formula; space group; functional; avg. Bader vol. (Mg) [Å^3]; avg. Bader vol. (Fe) [Å^3]; avg. Bader vol. (P) [Å^3]; avg. Bader vol. (O) [Å^3]
Mg₃Fe₃(PO₄)₄; P1; r2SCAN+U; 4.9; 11.5; 2.8; 16.1